First-principles data

Ga₅Rh₂Ba (Immm)
functional: r²SCAN
density of states at the Fermi level: 0.42 per eV per atom

HfFe₂Ba₃O₉ (P-3m1)
functional: r²SCAN+U
density of states at the Fermi level: 0.093 per eV per atom

Ti5C4N (Immm)
functional: r²SCAN
density of states at the Fermi level: 0.18 per eV per atom

Al₂HgMg₃Y₂Gd (Amm2)
functional: r²SCAN
density of states at the Fermi level: 0.44 per eV per atom

Zr₃GeC₂ (P6₃/mmc)
functional: r²SCAN
density of states at the Fermi level: 0.26 per eV per atom

Mg₂SbS (R-3m)
functional: r²SCAN
density of states at the Fermi level: 0.24 per eV per atom

AlSc₃ (P6₃/mmc)
functional: r²SCAN
density of states at the Fermi level: 0.84 per eV per atom

Pt₃PdNi₇ (P1)
functional: r²SCAN
density of states at the Fermi level: 1.10 per eV per atom

AlIr₅Ti₂B₂ (P4/mbm)
functional: r²SCAN
density of states at the Fermi level: 0.41 per eV per atom

NiLaSi (P6₃/mmc)
functional: r²SCAN
density of states at the Fermi level: 0.89 per eV per atom

Al₄CoNd (Pmma)
functional: r²SCAN
density of states at the Fermi level: 0.25 per eV per atom

SnVNbC (P-3m1)
functional: r²SCAN
density of states at the Fermi level: 0.52 per eV per atom